Calculated properties

- As1 Co1 O4 (space group C2/m), nanosheet, 1-layer: rVV10 cleavage energy 0.39 J m⁻²
- S1 Se1 Zr1 (space group Pmn21), nanosheet, 5 ML: PET-OMat-S+D3(BJ) (machine-learned potential) cleavage energy 0.42 J m⁻²
- WMoSeTe3 (space group Pmn21), sheet, 2 layers: r2SCAN+rVV10 cleavage energy 0.39 J m⁻²
- HfZr4Se10 (space group C2/m), sheet, 1 layer: HSE06+D3 cleavage energy 0.25 J m⁻²
- Ge1 Rh1 Te3 (space group R-3), nanosheet, 2 ML: HSE06+D3 cleavage energy 0.28 J m⁻²
- Ni1 Se2 (space group P-3m1), nanosheet, 1-layer: DFT-LDA cleavage energy 0.65 J m⁻²
- Te1 Zn1 (space group R-3m), nanosheet, 3 ML: DFT-LDA cleavage energy 0.26 J m⁻²
- H4 I1 P1 (space group P4/nmm), nanosheet, 2 ML: vdW-DF-C09 cleavage energy 0.91 J m⁻²
- At3 La1 (space group Cmcm), nanosheet, 1-layer: r2SCAN+D4 cleavage energy 0.18 J m⁻²
- Cd1 I2 (space group P-3m1), nanosheet, 4 ML: r2SCAN+D3(BJ) cleavage energy 0.20 J m⁻²
- O6 Sb2 U1 (space group C2/m), nanosheet, 1-layer: r2SCAN+D4 cleavage energy 0.52 J m⁻²
- I2 Se2 Zr1 (space group C2/m), nanosheet, 4 ML: r2SCAN+D3(BJ) cleavage energy 0.23 J m⁻²
- Ca1 P1 S3 (space group R-3), nanosheet, 1-layer: PET-MAD-S 1.6+D3(BJ) (machine-learned potential) cleavage energy 0.24 J m⁻²
- At1 Ca1 F1 (space group P4/nmm), nanosheet, 3 ML: HSE06+D3 cleavage energy 0.18 J m⁻²
- SnSSe (space group C2/c), sheet, 1 layer: HSE06+D3 cleavage energy 0.21 J m⁻²
- Mo2 O11 Ta1 V1 (space group R3m), nanosheet, 1-layer: r2SCAN+D3(BJ) cleavage energy 0.56 J m⁻²